First-principles data

At the r2SCAN+U level, Mg5CoO6 in C2/m shows an electrons per atom (filled shells, Co 3d) of 7.2, a band centre from the valence band top (filled shells, Co 3d) of -2.46 eV, an electrons per atom (filled shells, O 2p) of 5.5 and a band centre from the valence band top (filled shells, O 2p) of -2.78 eV. At the DFT (r2SCAN) level, Mg4Pt2Au3 in C2/m shows an electrons per atom (filled shells, Pt 5d) of 9.4, a band centre from the Fermi level (filled shells, Pt 5d) of -3.10 eV, an electrons per atom (filled shells, Au 5d) of 9.8 and a band centre from the Fermi level (filled shells, Au 5d) of -5.02 eV. According to DFT (r2SCAN), RbBeRhSe3 in Cmcm has an electrons per atom (filled shells, Rb 4p) of 6.0, a band centre from the valence band top (filled shells, Rb 4p) of -11.17 eV, an electrons per atom (filled shells, Rh 4d) of 8.0, a band centre from the valence band top (filled shells, Rh 4d) of -2.00 eV, an electrons per atom (filled shells, Se 4p) of 4.5 and a band centre from the valence band top (filled shells, Se 4p) of -2.66 eV. At the DFT (r2SCAN) level, Ti2NiIr2AuAl2 in P-4m2 shows an electrons per atom (filled shells, Ti 3d) of 2.9, a band centre from the Fermi level (filled shells, Ti 3d) of -2.66 eV, an electrons per atom (filled shells, Ni 3d) of 8.8, a band centre from the Fermi level (filled shells, Ni 3d) of -2.51 eV, an electrons per atom (filled shells, Ir 5d) of 8.1 and a band centre from the Fermi level (filled shells, Ir 5d) of -3.49 eV. According to DFT (r2SCAN), ordered Hf0.25Zr0.75V2 in R3m has an electrons per atom (filled shells, Hf 5d) of 3.1, a band centre from the Fermi level (filled shells, Hf 5d) of -1.28 eV, an electrons per atom (filled shells, Zr 4d) of 3.2, a band centre from the Fermi level (filled shells, Zr 4d) of -1.23 eV, an electrons per atom (filled shells, V 3d) of 3.9 and a band centre from the Fermi level (filled shells, V 3d) of -1.14 eV. At the DFT (r2SCAN) level, LaRuCuGa2 in P4/nmm shows an electrons per atom (filled shells, Cu 3d) of 9.7, a band centre from the Fermi level (filled shells, Cu 3d) of -3.29 eV, an electrons per atom (filled shells, Ga 4s) of 1.2, a band centre from the Fermi level (filled shells, Ga 4s) of -6.39 eV, an electrons per atom (filled shells, Ga 4p) of 2.2 and a band centre from the Fermi level (filled shells, Ga 4p) of -2.65 eV. According to DFT (r2SCAN), TaNb2Rh3 in P4/mmm has an electrons per atom (filled shells, Ta 5d) of 3.8, a band centre from the Fermi level (filled shells, Ta 5d) of -2.74 eV, an electrons per atom (filled shells, Nb 4d) of 4.1, a band centre from the Fermi level (filled shells, Nb 4d) of -2.43 eV, an electrons per atom (filled shells, Rh 4d) of 8.2 and a band centre from the Fermi level (filled shells, Rh 4d) of -3.04 eV. According to r2SCAN+rVV10, Ba2ZrSeS3 in Immm has an electrons per atom (filled shells, Ba 5p) of 6.0, a band centre from the valence band top (filled shells, Ba 5p) of -12.40 eV, an electrons per atom (filled shells, Zr 4d) of 2.7, an electrons per atom (filled shells, Se 4p) of 4.9, a band centre from the valence band top (filled shells, Se 4p) of -2.26 eV and an electrons per atom (filled shells, S 3p) of 5.1. At the DFT (r2SCAN) level, Cu2RhSe4 in P2/m shows an electrons per atom (filled shells, Cu 3d) of 9.7, a band centre from the Fermi level (filled shells, Cu 3d) of -2.54 eV, an electrons per atom (filled shells, Rh 4d) of 8.0, a band centre from the Fermi level (filled shells, Rh 4d) of -2.79 eV, an electrons per atom (filled shells, Se 4p) of 4.4 and a band centre from the Fermi level (filled shells, Se 4p) of -3.82 eV. At the DFT (r2SCAN) level, HfPdPtCu in I-4m2 shows an electrons per atom (filled shells, Hf 5d) of 3.0, a band centre from the Fermi level (filled shells, Hf 5d) of -3.30 eV, an electrons per atom (filled shells, Pd 4d) of 9.2, a band centre from the Fermi level (filled shells, Pd 4d) of -3.70 eV, an electrons per atom (filled shells, Pt 5d) of 9.0 and a band centre from the Fermi level (filled shells, Pt 5d) of -3.83 eV. At the DFT (r2SCAN) level, Ag15AuIn4 in P4/mmm shows an electrons per atom (filled shells, In 5p) of 2.6 and a band centre from the Fermi level (filled shells, In 5p) of -3.36 eV. According to DFT (r2SCAN), UCo2Si2 in I4/mmm has an electrons per atom (filled shells, Si 3p) of 2.8 and a band centre from the Fermi level (filled shells, Si 3p) of -3.56 eV. According to DFT (r2SCAN), Ti4PdZn3 in Pmma has an electrons per atom (filled shells, Ti 3d) of 3.1, a band centre from the Fermi level (filled shells, Ti 3d) of -1.53 eV, an electrons per atom (filled shells, Pd 4d) of 9.3, a band centre from the Fermi level (filled shells, Pd 4d) of -3.75 eV, an electrons per atom (filled shells, Zn 3d) of 9.9 and a band centre from the Fermi level (filled shells, Zn 3d) of -7.28 eV. According to DFT (r2SCAN), LaCu2In2 in C2/m has an electrons per atom (filled shells, La 5d) of 2.2, a band centre from the Fermi level (filled shells, La 5d) of -2.25 eV, an electrons per atom (filled shells, La 4f) of 0.2, a band centre from the Fermi level (filled shells, La 4f) of -1.65 eV, an electrons per atom (filled shells, Cu 3d) of 9.7 and a band centre from the Fermi level (filled shells, Cu 3d) of -3.28 eV. According to DFT (r2SCAN), HfRu2Al10 in Cmcm has an electrons per atom (filled shells, Hf 5d) of 3.1, a band centre from the Fermi level (filled shells, Hf 5d) of -2.35 eV, an electrons per atom (filled shells, Ru 4d) of 7.7, a band centre from the Fermi level (filled shells, Ru 4d) of -3.03 eV, an electrons per atom (filled shells, Al 3p) of 2.1 and a band centre from the Fermi level (filled shells, Al 3p) of -4.23 eV. According to r2SCAN+U, CsFe(SO4)2 in P-3m1 has an electrons per atom (filled shells, O 2p) of 5.0 and a band centre from the valence band top (filled shells, O 2p) of -2.90 eV.